Computed values

Cu$_5$Te$_4$ (#25) by r2SCAN, from the Fermi surface -> average plasma frequency ω$_p$ 3.99 eV
MoBe$_3$ (#166) by r2SCAN, from the Fermi surface -> average plasma frequency ω$_p$ 3.76 eV
In2MoS2 (R-3m) by r2SCAN, from the Fermi surface -> average plasma frequency ω$_p$ 5.05 eV
Ta$_2$In$_2$CS$_2$ (#166) by r2SCAN, from the Fermi surface -> average plasma frequency ω$_p$ 5.84 eV
Ba8Nb7O24 (P3m1) by r2SCAN, from the Fermi surface -> average plasma frequency ω$_p$ 1.01 eV
Ba$_2$TaNb$_4$O$_9$ (#123) by r2SCAN, from the Fermi surface -> average plasma frequency ω$_p$ 3.06 eV
MgTi4C3 (R-3m) by r2SCAN, from the Fermi surface -> average plasma frequency ω$_p$ 2.63 eV
Lu$_3$ZrN$_4$ (#194) by r2SCAN, from the Fermi surface -> average plasma frequency ω$_p$ 0.45 eV